Calculated properties

Calculations on ZrInAl$_{2}$ (space group P4/mmm, tetragonal) with LDA yield a formation energy of -0.4 eV per atom. Calculations on LiV$_{4}$O$_{5}$F$_{7}$ (space group P1, triclinic) with r²SCAN+U yield a formation energy of -2.8 eV per atom. Calculations on Na$_{6}$AgAuO$_{2}$ (space group P-6m2, hexagonal) with WC (remark: doubtful: it includes the strain energy of another functional's geometry) yield a formation energy of -0.6 eV per atom. Calculations on MgGdCu$_{2}$ (space group Fm-3m, cubic) with PBEsol yield a formation energy of -0.2 eV per atom.